Calculations on C$_4$H$_9$NO$_3$ in No. 19 with r2SCAN with spin–orbit coupling yield a valence spin splitting of 1 meV and a conduction spin splitting of 0.00 meV.
With r2SCAN with spin–orbit coupling, we obtain for Cs2CaCdAs2 in P-4m2 a valence spin splitting of 0.00 meV, a conduction spin splitting of 0.00 meV and a conduction spin splitting coefficient α of 0.06 eV Å.
With r2SCAN with spin–orbit coupling, we obtain for KNaNbOF$_5$ in No. 129 a valence spin splitting of 0.00 meV, a valence spin splitting coefficient α of 0.00 eV Å, a conduction spin splitting of 0.00 meV and a conduction spin splitting coefficient α of 0.00 eV Å.
With r2SCAN with spin–orbit coupling, we obtain for Si (elemental silicon) in No. 11 a valence spin splitting of 0.00 meV, a valence spin splitting coefficient α of 0.00 eV Å, a conduction spin splitting of 0.00 meV and a conduction spin splitting coefficient α of 0.00 eV Å.
With r2SCAN with spin–orbit coupling, we obtain for NbIrSe$_4$ in No. 8 a valence spin splitting of 130 meV, a conduction spin splitting of 4 meV and a conduction spin splitting coefficient α of 0.23 eV Å.
Calculations on RaBi$_2$F$_{12}$ in No. 1 with r2SCAN with spin–orbit coupling yield a valence spin splitting of 2 meV and a conduction spin splitting of 0.00 meV.
Calculations on C18H18ClNO in P-1 with r2SCAN with spin–orbit coupling yield a valence spin splitting of 0.00 meV, a valence spin splitting coefficient α of 0.00 eV Å, a conduction spin splitting of 0.00 meV and a conduction spin splitting coefficient α of 0.00 eV Å.
Calculations on Cs$_3$La$_3$ZrSe$_8$ in No. 166 with r2SCAN with spin–orbit coupling yield a valence spin splitting of 0.00 meV, a valence spin splitting coefficient α of 0.00 eV Å, a conduction spin splitting of 0.00 meV and a conduction spin splitting coefficient α of 0.00 eV Å.
Calculations on Rb$_2$Cd$_2$SeS$_2$ in No. 12 with r2SCAN with spin–orbit coupling yield a valence spin splitting of 0.00 meV, a valence spin splitting coefficient α of 0.00 eV Å, a conduction spin splitting of 0.00 meV and a conduction spin splitting coefficient α of 0.00 eV Å.
With r2SCAN with spin–orbit coupling, we obtain for C$_{14}$H$_{12}$BNO$_8$ in No. 2 a valence spin splitting of 0.00 meV, a valence spin splitting coefficient α of 0.00 eV Å, a conduction spin splitting of 0.00 meV and a conduction spin splitting coefficient α of 0.00 eV Å.
Calculations on CsPbTaO$_4$ in No. 11 with r2SCAN with spin–orbit coupling yield a valence spin splitting of 0.00 meV, a valence spin splitting coefficient α of 0.00 eV Å, a conduction spin splitting of 0.00 meV and a conduction spin splitting coefficient α of 0.00 eV Å.
Calculations on CaGe$_3$Cl$_8$ in No. 8 with r2SCAN with spin–orbit coupling yield a valence spin splitting of 4 meV, a conduction spin splitting of 14 meV and a conduction spin splitting coefficient α of 0.12 eV Å.
Calculations on Cu$_2$As$_4$S$_3$Cl$_2$ in No. 11 with r2SCAN with spin–orbit coupling yield a valence spin splitting of 0.00 meV, a valence spin splitting coefficient α of 0.00 eV Å, a conduction spin splitting of 0.00 meV and a conduction spin splitting coefficient α of 0.00 eV Å.
Calculations on C$_9$H$_6$O$_7$Sr in No. 2 with r2SCAN with spin–orbit coupling yield a valence spin splitting of 0.00 meV, a valence spin splitting coefficient α of 0.00 eV Å, a conduction spin splitting of 0.00 meV and a conduction spin splitting coefficient α of 0.00 eV Å.
Calculations on CsTlThCl$_6$ in No. 163 with r2SCAN with spin–orbit coupling yield a valence spin splitting of 0.00 meV, a valence spin splitting coefficient α of 0.00 eV Å, a conduction spin splitting of 0.00 meV and a conduction spin splitting coefficient α of 0.00 eV Å.
With r2SCAN with spin–orbit coupling, we obtain for C$_{18}$H$_{20}$N$_2$Se$_2$ in No. 2 a valence spin splitting of 0.00 meV, a valence spin splitting coefficient α of 0.00 eV Å, a conduction spin splitting of 0.00 meV and a conduction spin splitting coefficient α of 0.00 eV Å.
With r2SCAN with spin–orbit coupling, we obtain for C$_{32}$H$_{24}$Br$_4$N$_8$O$_{10}$Zn in No. 2 a valence spin splitting of 0.00 meV, a valence spin splitting coefficient α of 0.00 eV Å, a conduction spin splitting of 0.00 meV and a conduction spin splitting coefficient α of 0.00 eV Å.
With r2SCAN with spin–orbit coupling, we obtain for CsBCl$_4$ in No. 137 a valence spin splitting of 0.00 meV, a valence spin splitting coefficient α of 0.00 eV Å, a conduction spin splitting of 0.00 meV and a conduction spin splitting coefficient α of 0.00 eV Å.
Calculations on K$_2$NaGaAs$_2$ in No. 72 with r2SCAN with spin–orbit coupling yield a valence spin splitting of 0.00 meV, a valence spin splitting coefficient α of 0.00 eV Å, a conduction spin splitting of 0.00 meV and a conduction spin splitting coefficient α of 0.00 eV Å.
Calculations on KAg$_2$AsSe$_3$S in No. 8 with r2SCAN with spin–orbit coupling yield a valence spin splitting of 4 meV, a valence spin splitting coefficient α of 0.15 eV Å, a conduction spin splitting of 0.00 meV and a conduction spin splitting coefficient α of 0.12 eV Å.
With r2SCAN with spin–orbit coupling, we obtain for Rb$_3$La(PO$_4$)$_2$ in No. 164 a valence spin splitting of 0.00 meV, a valence spin splitting coefficient α of 0.00 eV Å, a conduction spin splitting of 0.00 meV and a conduction spin splitting coefficient α of 0.00 eV Å.
Calculations on CaPb$_2$(BO$_3$)$_2$ in No. 12 with r2SCAN with spin–orbit coupling yield a valence spin splitting of 0.00 meV, a valence spin splitting coefficient α of 0.00 eV Å, a conduction spin splitting of 0.00 meV and a conduction spin splitting coefficient α of 0.00 eV Å.
With r2SCAN with spin–orbit coupling, we obtain for RbBiBr$_4$ in No. 15 a valence spin splitting of 0.00 meV, a valence spin splitting coefficient α of 0.00 eV Å, a conduction spin splitting of 0.00 meV and a conduction spin splitting coefficient α of 0.00 eV Å.
Calculations on RaSi$_6$ON$_8$ in No. 44 with r2SCAN with spin–orbit coupling yield a valence spin splitting of 2 meV, a valence spin splitting coefficient α of 0.07 eV Å, a conduction spin splitting of 1 meV and a conduction spin splitting coefficient α of 0.10 eV Å.